Simulation summary

Task: estimate the r2SCAN+rVV10 result for K2CeYSe4 in P2/m, no. 10.
Answer: hole effective mass along b 25 mₑ

Task: estimate the DFT (r2SCAN) result for AgCuPO4 in Pbca, no. 61.
Answer: hole effective mass along b 3.0 mₑ and effective hole mass parallel to a 8.1 mₑ